monoclinic KV6O11 (P2_1)
functional: r²SCAN+U shifted to the HSE06 gap
calculated energy difference ΔE (absorption onset minus band gap): 0.06 eV
E_onset (direct absorption, α = 10/μm): 1.73 eV
absorption coefficient at 589 nm from direct transitions: 31 per μm
ideal solar cell efficiency η (thickness L = 0.5 μm, direct absorption): 28.7 %

monoclinic Hf3TeBr7 (Cm)
functional: r²SCAN+rVV10 shifted to the HSE06 gap
calculated energy difference ΔE (absorption onset minus band gap): 0.16 eV
E_onset (direct absorption, α = 10/μm): 2.77 eV
absorption coefficient at 589 nm from direct transitions: 7.5 per μm
ideal solar cell efficiency η (thickness L = 0.5 μm, direct absorption): 20.3 %

BaAg2Se2 (I4/mmm)
functional: r²SCAN+rVV10 shifted to the HSE06 gap
calculated energy difference ΔE (absorption onset minus band gap): 0.10 eV
E_onset (direct absorption, α = 10/μm): 2.43 eV
absorption coefficient at 589 nm from direct transitions: 6.6 per μm
ideal solar cell efficiency η (thickness L = 0.5 μm, direct absorption): 25.9 %

monoclinic CsMgTiI6 (C2)
functional: r²SCAN+U+rVV10 shifted to the HSE06 gap
calculated energy difference ΔE (absorption onset minus band gap): 0.31 eV
E_onset (direct absorption, α = 10/μm): 3.58 eV
absorption coefficient at 589 nm from direct transitions: 0.00 per μm
ideal solar cell efficiency η (thickness L = 0.5 μm, direct absorption): 9.0 %

BaAgSF (P4/nmm)
functional: r²SCAN shifted to the HSE06 gap
calculated energy difference ΔE (absorption onset minus band gap): 0.04 eV
E_onset (direct absorption, α = 10/μm): 3.84 eV
absorption coefficient at 589 nm from direct transitions: 0.00 per μm
ideal solar cell efficiency η (thickness L = 0.5 μm, direct absorption): 10.8 %

monoclinic TlSr2SbO6 (P2_1/c)
functional: r²SCAN shifted to the HSE06 gap
calculated energy difference ΔE (absorption onset minus band gap): 0.46 eV
E_onset (direct absorption, α = 10/μm): 3.18 eV
absorption coefficient at 589 nm from direct transitions: 0.00 per μm
ideal solar cell efficiency η (thickness L = 0.5 μm, direct absorption): 5.7 %

orthorhombic KFeTiS3 (Cmcm)
functional: r²SCAN shifted to the HSE06 gap
calculated energy difference ΔE (absorption onset minus band gap): 0.22 eV
E_onset (direct absorption, α = 10/μm): 1.30 eV
absorption coefficient at 589 nm from direct transitions: 45 per μm
ideal solar cell efficiency η (thickness L = 0.5 μm, direct absorption): 26.1 %

TlInAt2 (R-3m)
functional: r²SCAN shifted to the HSE06 gap with spin–orbit coupling
calculated energy difference ΔE (absorption onset minus band gap): 0.04 eV
E_onset (direct absorption, α = 10/μm): 1.87 eV
absorption coefficient at 589 nm from direct transitions: 23 per μm
ideal solar cell efficiency η (thickness L = 0.5 μm, direct absorption): 30.6 %

BaPTe3 (P21/c)
functional: r²SCAN+rVV10 shifted to the HSE06 gap
calculated energy difference ΔE (absorption onset minus band gap): 0.17 eV
E_onset (direct absorption, α = 10/μm): 2.18 eV
absorption coefficient at 589 nm from direct transitions: 7.4 per μm
ideal solar cell efficiency η (thickness L = 0.5 μm, direct absorption): 21.6 %

monoclinic GeSi2As3 (C2/m)
functional: r²SCAN+rVV10 shifted to the HSE06 gap
calculated energy difference ΔE (absorption onset minus band gap): 0.47 eV
E_onset (direct absorption, α = 10/μm): 2.56 eV
absorption coefficient at 589 nm from direct transitions: 2.8 per μm
ideal solar cell efficiency η (thickness L = 0.5 μm, direct absorption): 20.4 %

monoclinic DyUSe4 (C2/m)
functional: r²SCAN+rVV10 shifted to the HSE06 gap
remark: 4f levels left out
calculated energy difference ΔE (absorption onset minus band gap): 0.16 eV
E_onset (direct absorption, α = 10/μm): 2.28 eV
absorption coefficient at 589 nm from direct transitions: 4.9 per μm
ideal solar cell efficiency η (thickness L = 0.5 μm, direct absorption): 23.5 %

Na2LiUSe4 (Fmmm)
functional: r²SCAN shifted to the HSE06 gap
calculated energy difference ΔE (absorption onset minus band gap): 0.19 eV
E_onset (direct absorption, α = 10/μm): 2.35 eV
absorption coefficient at 589 nm from direct transitions: 2.9 per μm
ideal solar cell efficiency η (thickness L = 0.5 μm, direct absorption): 23.1 %

orthorhombic Sr2YInTe5 (Cmc2_1)
functional: r²SCAN+rVV10 shifted to the HSE06 gap
calculated energy difference ΔE (absorption onset minus band gap): 0.06 eV
E_onset (direct absorption, α = 10/μm): 2.61 eV
absorption coefficient at 589 nm from direct transitions: 3.9 per μm
ideal solar cell efficiency η (thickness L = 0.5 μm, direct absorption): 27.8 %

monoclinic AuRhF5 (C2/c)
functional: r²SCAN shifted to the HSE06 gap
calculated energy difference ΔE (absorption onset minus band gap): 0.19 eV
E_onset (direct absorption, α = 10/μm): 2.30 eV
absorption coefficient at 589 nm from direct transitions: 0.00 per μm
ideal solar cell efficiency η (thickness L = 0.5 μm, direct absorption): 17.0 %

BaTiS3 (Cmc21)
functional: r²SCAN shifted to the HSE06 gap
calculated energy difference ΔE (absorption onset minus band gap): 0.53 eV
E_onset (direct absorption, α = 10/μm): 1.56 eV
absorption coefficient at 589 nm from direct transitions: 10 per μm
ideal solar cell efficiency η (thickness L = 0.5 μm, direct absorption): 15.6 %

RbKRhCl6 (P312)
functional: r²SCAN+rVV10 shifted to the HSE06 gap
calculated energy difference ΔE (absorption onset minus band gap): 0.09 eV
E_onset (direct absorption, α = 10/μm): 2.07 eV
ideal solar cell efficiency η (thickness L = 0.5 μm, direct absorption): 23.6 %

trigonal CsCrOsO6 (P312)
functional: r²SCAN shifted to the HSE06 gap
calculated energy difference ΔE (absorption onset minus band gap): 0.05 eV
E_onset (direct absorption, α = 10/μm): 1.65 eV

CsMn5S8 (P1)
functional: r²SCAN shifted to the HSE06 gap
calculated energy difference ΔE (absorption onset minus band gap): 0.21 eV
E_onset (direct absorption, α = 10/μm): 1.50 eV
absorption coefficient at 589 nm from direct transitions: 24 per μm
ideal solar cell efficiency η (thickness L = 0.5 μm, direct absorption): 26.6 %

monoclinic Li2DySbS4 (P2/m)
functional: r²SCAN shifted to the HSE06 gap
remark: 4f levels left out
calculated energy difference ΔE (absorption onset minus band gap): 0.49 eV
E_onset (direct absorption, α = 10/μm): 3.15 eV
absorption coefficient at 589 nm from direct transitions: 0.00 per μm
ideal solar cell efficiency η (thickness L = 0.5 μm, direct absorption): 9.5 %

triclinic US4Cl (P-1)
functional: r²SCAN+rVV10 shifted to the HSE06 gap
calculated energy difference ΔE (absorption onset minus band gap): 0.05 eV
absorption coefficient at 589 nm from direct transitions: 10 per μm
ideal solar cell efficiency η (thickness L = 0.5 μm, direct absorption): 26.5 %

BiInS2 (P3m1)
functional: r²SCAN+rVV10 shifted to the HSE06 gap
calculated energy difference ΔE (absorption onset minus band gap): 0.18 eV
E_onset (direct absorption, α = 10/μm): 1.94 eV
absorption coefficient at 589 nm from direct transitions: 14 per μm
ideal solar cell efficiency η (thickness L = 0.5 μm, direct absorption): 24.2 %

triclinic USnBr6 (P-1)
functional: r²SCAN+rVV10 shifted to the HSE06 gap
calculated energy difference ΔE (absorption onset minus band gap): 0.58 eV
E_onset (direct absorption, α = 10/μm): 4.87 eV
absorption coefficient at 589 nm from direct transitions: 0.00 per μm
ideal solar cell efficiency η (thickness L = 0.5 μm, direct absorption): 3.5 %

Fe2O(BO3) (Pmc21)
functional: r²SCAN+U shifted to the HSE06 gap
calculated energy difference ΔE (absorption onset minus band gap): 0.00 eV
E_onset (direct absorption, α = 10/μm): 0.77 eV
absorption coefficient at 589 nm from direct transitions: 0.63 per μm
ideal solar cell efficiency η (thickness L = 0.5 μm, direct absorption): 22.4 %

trigonal Rb3KOs2O8 (P-3m1)
functional: r²SCAN shifted to the HSE06 gap
calculated energy difference ΔE (absorption onset minus band gap): 0.05 eV
E_onset (direct absorption, α = 10/μm): 2.72 eV
absorption coefficient at 589 nm from direct transitions: 0.00 per μm
ideal solar cell efficiency η (thickness L = 0.5 μm, direct absorption): 8.5 %

hexagonal MoTe2 (molybdenum(IV) telluride) (P-6m2)
functional: r²SCAN+rVV10 shifted to the HSE06 gap
calculated energy difference ΔE (absorption onset minus band gap): 0.15 eV
E_onset (direct absorption, α = 10/μm): 1.59 eV
absorption coefficient at 589 nm from direct transitions: 27 per μm
ideal solar cell efficiency η (thickness L = 0.5 μm, direct absorption): 28.3 %

monoclinic Cu2B2SeS3 (C2)
functional: r²SCAN shifted to the HSE06 gap
calculated energy difference ΔE (absorption onset minus band gap): 0.63 eV
E_onset (direct absorption, α = 10/μm): 3.74 eV
absorption coefficient at 589 nm from direct transitions: 0.00 per μm
ideal solar cell efficiency η (thickness L = 0.5 μm, direct absorption): 2.5 %

AgPdCl6 (C2/c)
functional: r²SCAN+rVV10 shifted to the HSE06 gap
calculated energy difference ΔE (absorption onset minus band gap): 0.03 eV
E_onset (direct absorption, α = 10/μm): 1.35 eV
absorption coefficient at 589 nm from direct transitions: 11 per μm
ideal solar cell efficiency η (thickness L = 0.5 μm, direct absorption): 29.9 %

Tl2PbThSe4 (P2/m)
functional: r²SCAN shifted to the HSE06 gap with spin–orbit coupling
calculated energy difference ΔE (absorption onset minus band gap): 0.47 eV
E_onset (direct absorption, α = 10/μm): 2.33 eV
absorption coefficient at 589 nm from direct transitions: 6.3 per μm
ideal solar cell efficiency η (thickness L = 0.5 μm, direct absorption): 19.9 %

monoclinic P2Se (P2_1/m)
functional: r²SCAN+rVV10 shifted to the HSE06 gap
calculated energy difference ΔE (absorption onset minus band gap): 0.28 eV
E_onset (direct absorption, α = 10/μm): 1.00 eV
absorption coefficient at 589 nm from direct transitions: 30 per μm
ideal solar cell efficiency η (thickness L = 0.5 μm, direct absorption): 17.3 %

RbKAu4P2 (I-4m2)
functional: r²SCAN+rVV10 shifted to the HSE06 gap
calculated energy difference ΔE (absorption onset minus band gap): 0.01 eV
E_onset (direct absorption, α = 10/μm): 1.38 eV
absorption coefficient at 589 nm from direct transitions: 51 per μm
ideal solar cell efficiency η (thickness L = 0.5 μm, direct absorption): 30.5 %

monoclinic HfTiPd2Sn2 (Pm)
functional: r²SCAN shifted to the HSE06 gap
calculated energy difference ΔE (absorption onset minus band gap): 0.64 eV
E_onset (direct absorption, α = 10/μm): 1.54 eV
absorption coefficient at 589 nm from direct transitions: 64 per μm
ideal solar cell efficiency η (thickness L = 0.5 μm, direct absorption): 13.0 %

orthorhombic BiInS (Pnma)
functional: r²SCAN+rVV10 shifted to the HSE06 gap
calculated energy difference ΔE (absorption onset minus band gap): 0.32 eV
E_onset (direct absorption, α = 10/μm): 1.75 eV
absorption coefficient at 589 nm from direct transitions: 16 per μm
ideal solar cell efficiency η (thickness L = 0.5 μm, direct absorption): 23.1 %